DFT results

With r²SCAN+DMFT at 600 K with a fixed double counting, we obtain for V3Te4Se2 (space group C2/m, no. 12) a magnetic ions' share of the states at the poorer edge of the gap by DMFT, taken as 0 if there is no gap or a wide band sets it of 0.00 % and an electronic heat capacity coefficient by DMFT of 49.5 mJ/(mol K²).
With DFT (r2SCAN), we obtain for Pd5Zn2As (space group Pbam, no. 55) an energy above hull of 0.0 meV/atom, a cohesive energy of 3.77 eV/atom, a states at Fermi level of 0.34 per eV per atom, an unenhanced Sommerfeld coefficient of 6.48 mJ/(mol K²) and a density of 10.47 g/cm³.